[DFT (r2SCAN)] hafnium titanium antimonide (HfTi₃Sb₂) (I4mm, #107): bare Drude plasma energy = 3.30 eV, smallest eigenvalue of the unscreened plasma frequency tensor = 2.32 eV, lowest plasmon energy = 17.64 eV, quasi-static Q_LSPR (−ε_1/ε_2) at 633 nm = 0.08, fraction of incident sunlight absorbed by an opaque specimen = 46 %, VLT (10 nm film) = 33 %
[DFT (r2SCAN)] V-Fe-Zn compound VFe₂Zn (P4/mmm, #123): bare Drude plasma energy = 2.43 eV, smallest eigenvalue of the unscreened plasma frequency tensor = 1.01 eV, lowest plasmon energy = 14.61 eV, fraction of incident sunlight absorbed by an opaque specimen = 42 %, VLT (10 nm film) = 14 %, hyperbolic bandwidth = 0.00 eV
[DFT (r2SCAN)] Zr-Au-Zn compound Zr₂AuZn (P4/mmm, #123): bare Drude plasma energy = 5.12 eV, smallest eigenvalue of the unscreened plasma frequency tensor = 4.60 eV, lowest plasmon energy = 13.71 eV, quasi-static Q_LSPR (−ε_1/ε_2) at 633 nm = 0.29, fraction of incident sunlight absorbed by an opaque specimen = 39 %, VLT (10 nm film) = 32 %
[DFT (r2SCAN)] Y₃Mg₃CuAuGa (P6̄, #174): bare Drude plasma energy = 3.50 eV, smallest eigenvalue of the unscreened plasma frequency tensor = 2.19 eV, lowest plasmon energy = 12.38 eV, quasi-static Q_LSPR (−ε_1/ε_2) at 633 nm = 0.33, fraction of incident sunlight absorbed by an opaque specimen = 37 %, VLT (10 nm film) = 26 %